r2SCAN meta-GGA gives La14MgSr in No. 123 an average partial charge on strontium by Bader partitioning of 0.84 e, an average partial charge on lanthanum by Bader partitioning of -0.02 e and an average partial charge on magnesium by Bader partitioning of -0.55 e.